First-principles data

Q: What does rev-vdW-DF2 give for ZrTeS4 in P2/m?
A: The formation energy is -0.9 eV/atom.

Task: estimate the r2SCAN meta-GGA result for Ca2MgCu3 in R-3m.
Answer: formation energy 0.0 eV/atom

Q: What does PET-OMat-S (machine-learned potential) give for Au2Sn3Pb in Pn-3m?
A: The formation energy is -0.1 eV/atom.

Q: What does DFT-LDA give for InSnIBr2 in C2/m (remark: doubtful: it includes the strain energy of another functional's geometry)?
A: The formation energy is -0.8 eV/atom.

Task: estimate the DFT-LDA result for AsAl3N2P2 in P3m1 (remark: doubtful: it includes the strain energy of another functional's geometry).
Answer: formation energy -0.6 eV/atom

Task: estimate the r2SCAN meta-GGA result for Mn4BeAlB4 in Immm.
Answer: formation energy -0.3 eV/atom

Task: estimate the GGA-PBEsol result for Li7SbO6 in R3.
Answer: formation energy -1.9 eV/atom

Task: estimate the DFT-LDA result for NaLiZnSiSe4 in Pc (remark: doubtful: it includes the strain energy of another functional's geometry).
Answer: formation energy -0.8 eV/atom

Task: estimate the r2SCAN+rVV10 result for K2NiF4-type Ca2SiO4.
Answer: formation energy -3.2 eV/atom
Measurements on Ca2SiO4 (β, P21/c) find a formation enthalpy of -551.5 kcal/mol (298 K).

Q: What does r2SCAN+rVV10 give for C15H9NO4 in P-1?
A: The formation energy is -0.1 eV/atom.

Task: estimate the r2SCAN meta-GGA result for AgS in C2/c.
Answer: formation energy 0.0 eV/atom

Q: What does BEEF-vdW give for a freestanding sheet of VSn3SSe7 in Cm (1L nanosheet) (remark: doubtful: it includes the strain energy of another functional's geometry)?
A: The formation energy is -0.3 eV/atom.

Task: estimate the GGA-PBEsol result for VPdPt in Pmmn (2 + 2 superlattice).
Answer: formation energy -0.5 eV/atom

Task: estimate the r2SCAN meta-GGA result for CsCaCuSe2 in Cmme.
Answer: formation energy -1.3 eV/atom

Q: What does r2SCAN meta-GGA give for ReAl2 in I4/mmm?
A: The formation energy is -0.3 eV/atom.

Task: estimate the r2SCAN meta-GGA result for CuSeF6 in P-1.
Answer: formation energy -1.7 eV/atom

Q: What does PET-OMat-S (machine-learned potential) give for Pt2Mo-type MoNi2 in Immm?
A: The formation energy is -0.1 eV/atom.

Q: What does HSE06 hybrid DFT give for MgV2O5 in Cmcm?
A: The formation energy is -2.7 eV/atom.

Q: What does r2SCAN meta-GGA give for Fe2Co3Pt in P-1?
A: The formation energy is -0.1 eV/atom.

Task: estimate the revTPSS result for K2UO4 in I4/mmm.
Answer: formation energy -2.6 eV/atom
When K2UO4 (I4/mmm) is measured, the formation enthalpy is -1921.3 kJ/mol (298 K).

Task: estimate the r2SCAN+rVV10 result for Cu(C3H4O3N)2·2H2O in P-1.
Answer: formation energy -0.6 eV/atom

Q: What does r2SCAN meta-GGA give for Ca4PdAu2Ag in R-3m?
A: The formation energy is -0.7 eV/atom.

Task: estimate the OFR2 result for monoclinic Ga2S3 in Cc.
Answer: formation energy -0.7 eV/atom
In experiments on Ga2S3 (Cc), the formation enthalpy is -122.8 kcal/mol (298 K).

Q: What does r2SCAN+U give for Sr4Ca4Mn7FeO24 in Cm?
A: The formation energy is -2.5 eV/atom.

Q: What does r2SCAN meta-GGA give for Li5GeP3 in P21/c?
A: The formation energy is -0.6 eV/atom.

Task: estimate the r2SCAN+U result for Mg30FeSnO32 in P4/mmm.
Answer: formation energy -2.9 eV/atom

Q: What does GGA-PBEsol give for CoRhF6 in R-3?
A: The formation energy is -1.6 eV/atom.

Q: What does MS0 give for ordered Mo3Sn0.5Si0.5 in P4/mmm?
A: The formation energy is 0.1 eV/atom.

Q: What does r2SCAN+rVV10 give for BaCa2EuSb2O in I4mm?
A: The formation energy is -1.9 eV/atom.

Task: estimate the r2SCAN+rVV10 result for C14H15F6IrO in P-1.
Answer: formation energy -0.5 eV/atom

Task: estimate the r2SCAN meta-GGA result for BiMoO4Br in C2/m.
Answer: formation energy -1.7 eV/atom

Task: estimate the r2SCAN meta-GGA result for AgMnTeO6 in P-31c.
Answer: formation energy -1.2 eV/atom